First-principles data

Ge1 Ir2 Mg1 (space group P4/mmm) / r2SCAN meta-GGA / distance between the nearest iridium and germanium atoms: 2.64 angstrom / distance between the nearest magnesium and iridium atoms: 2.64 angstrom
C13H20O5 (space group P21) / r2SCAN+rVV10 / distance between the nearest carbon and hydrogen atoms: 1.09 angstrom / distance between the nearest carbon and oxygen atoms: 1.22 angstrom
KPd2Sb2 (space group C2/m) / r2SCAN+rVV10 / distance between the nearest palladium and antimony atoms: 2.63 angstrom / distance between the nearest potassium and palladium atoms: 3.41 angstrom
Li1 Na1 O2 (space group P63/mmc) / r2SCAN meta-GGA / minimum O–O interatomic distance: 1.51 angstrom / distance between the nearest lithium and oxygen atoms: 2.04 angstrom / distance between the nearest sodium and oxygen atoms: 2.36 angstrom
BaTeSe2 (space group P2/m) / r2SCAN+rVV10 / distance between the nearest tellurium and selenium atoms: 2.82 angstrom / distance between the nearest barium and selenium atoms: 3.39 angstrom
Ag4 Cl7 Mn1 (space group P1) / r2SCAN+U / distance between the nearest manganese and chlorine atoms: 2.52 angstrom / distance between the nearest silver and chlorine atoms: 2.57 angstrom
K2Ca(TeO3)2 (space group R-3m) / r2SCAN meta-GGA / distance between the nearest tellurium and oxygen atoms: 1.86 angstrom / distance between the nearest calcium and oxygen atoms: 2.37 angstrom / distance between the nearest potassium and oxygen atoms: 2.75 angstrom
Be1 Hg1 Te2 (space group I-42d) / r2SCAN+rVV10 / distance between the nearest beryllium and tellurium atoms: 2.45 angstrom / distance between the nearest mercury and tellurium atoms: 2.82 angstrom
Br1 F2 Hg1 Rb1 (space group P21/m) / r2SCAN+rVV10 / distance between the nearest mercury and fluorine atoms: 2.15 angstrom / distance between the nearest mercury and bromine atoms: 2.51 angstrom / distance between the nearest rubidium and fluorine atoms: 2.64 angstrom
Ca1 F6 Ir1 (space group C2/m) / r2SCAN+rVV10 / distance between the nearest iridium and fluorine atoms: 1.91 angstrom / distance between the nearest calcium and fluorine atoms: 2.23 angstrom
Fe1 Ir1 Mg2 O6 (space group R3) / r2SCAN+U / distance between the nearest iron and oxygen atoms: 1.94 angstrom / distance between the nearest iridium and oxygen atoms: 1.95 angstrom / distance between the nearest magnesium and oxygen atoms: 2.02 angstrom
Ba8 Mg1 Zn2 (space group C2/m) / r2SCAN meta-GGA / distance between the nearest barium and zinc atoms: 3.31 angstrom / distance between the nearest barium and magnesium atoms: 3.71 angstrom
Ca3Ru2Ge7 (space group Cmmm) / r2SCAN meta-GGA / distance between the nearest ruthenium and germanium atoms: 2.40 angstrom / minimum Ge–Ge interatomic distance: 2.59 angstrom / distance between the nearest calcium and germanium atoms: 2.97 angstrom
Ba3 Li2 Np1 O6 (space group C2/m) / r2SCAN meta-GGA / distance between the nearest lithium and oxygen atoms: 1.87 angstrom / distance between the nearest neptunium and oxygen atoms: 2.14 angstrom / distance between the nearest barium and oxygen atoms: 2.70 angstrom
BaYCuSe3 (space group Cmcm) / r2SCAN+rVV10 / distance between the nearest copper and selenium atoms: 2.45 angstrom / distance between the nearest yttrium and selenium atoms: 2.81 angstrom / distance between the nearest barium and selenium atoms: 3.23 angstrom
MgPt2Al (space group P4/mmm) / r2SCAN meta-GGA / distance between the nearest platinum and aluminum atoms: 2.60 angstrom / distance between the nearest magnesium and platinum atoms: 2.83 angstrom
Cl5 Cs2 F1 U1 (space group Cm) / r2SCAN+U / distance between the nearest uranium and fluorine atoms: 2.08 angstrom / distance between the nearest uranium and chlorine atoms: 2.61 angstrom / distance between the nearest cesium and fluorine atoms: 3.24 angstrom / distance between the nearest cesium and chlorine atoms: 3.57 angstrom
Mg1 S1 Sc2 (space group R-3m) / r2SCAN meta-GGA / distance between the nearest scandium and sulfur atoms: 2.53 angstrom / distance between the nearest scandium and magnesium atoms: 3.22 angstrom
Ir1 Pd1 Rh1 Ta1 (space group Pmmm) / r2SCAN meta-GGA / distance between the nearest rhodium and palladium atoms: 2.73 angstrom / distance between the nearest tantalum and iridium atoms: 2.73 angstrom
F1 N2 Rb2 (space group C2/m) / r2SCAN meta-GGA / minimum N–N interatomic distance: 1.17 angstrom / distance between the nearest rubidium and fluorine atoms: 2.83 angstrom
CuMgPdO4 (space group Imma) / r2SCAN meta-GGA / distance between the nearest copper and oxygen atoms: 1.97 angstrom / distance between the nearest magnesium and oxygen atoms: 1.98 angstrom / distance between the nearest palladium and oxygen atoms: 2.00 angstrom
Ag2 Ba1 Ge1 Se3 Te1 (space group P1) / r2SCAN+rVV10 / distance between the nearest germanium and selenium atoms: 2.36 angstrom / distance between the nearest silver and selenium atoms: 2.57 angstrom / distance between the nearest germanium and tellurium atoms: 2.58 angstrom / distance between the nearest barium and selenium atoms: 3.39 angstrom
Fe1 Ge1 Ta1 (space group Pnma) / r2SCAN meta-GGA / distance between the nearest iron and germanium atoms: 2.42 angstrom / distance between the nearest tantalum and germanium atoms: 2.64 angstrom
K1 O6 Rb3 Te2 (space group P-3m1) / r2SCAN meta-GGA / distance between the nearest tellurium and oxygen atoms: 1.85 angstrom / distance between the nearest potassium and oxygen atoms: 2.66 angstrom / distance between the nearest rubidium and oxygen atoms: 2.93 angstrom
Bi1 Ir1 La3 O1 (space group P21/m) / r2SCAN+rVV10 / distance between the nearest lanthanum and oxygen atoms: 2.33 angstrom / distance between the nearest lanthanum and iridium atoms: 2.82 angstrom / distance between the nearest lanthanum and bismuth atoms: 3.35 angstrom
Ag1 In3 Y8 (space group P63mc) / r2SCAN meta-GGA / distance between the nearest yttrium and silver atoms: 2.87 angstrom / distance between the nearest yttrium and indium atoms: 3.11 angstrom / minimum Y–Y interatomic distance: 3.44 angstrom
Cu2 Ga4 La3 (space group C2/m) / r2SCAN meta-GGA / distance between the nearest copper and gallium atoms: 2.49 angstrom / distance between the nearest lanthanum and copper atoms: 3.17 angstrom / distance between the nearest lanthanum and gallium atoms: 3.18 angstrom
W2P3 (space group C2/m) / r2SCAN meta-GGA / minimum P–P interatomic distance: 2.23 angstrom / distance between the nearest tungsten and phosphorus atoms: 2.42 angstrom
As1 K2 Li4 Sb1 (space group Pmm2) / r2SCAN meta-GGA / minimum Li–Li interatomic distance: 2.57 angstrom / distance between the nearest lithium and arsenic atoms: 2.59 angstrom / distance between the nearest lithium and antimony atoms: 2.76 angstrom / distance between the nearest potassium and lithium atoms: 3.40 angstrom
Cl5 Eu1 Rb2 (space group Pnma) / r2SCAN+rVV10 / distance between the nearest europium and chlorine atoms: 2.70 angstrom / distance between the nearest rubidium and chlorine atoms: 3.23 angstrom
SrSc2O4 (space group Fd-3m) / r2SCAN meta-GGA / distance between the nearest scandium and oxygen atoms: 2.14 angstrom / distance between the nearest strontium and oxygen atoms: 2.33 angstrom
C6H6AgN3O5 (space group P-1) / r2SCAN+rVV10 / distance between the nearest silver and oxygen atoms: 2.20 angstrom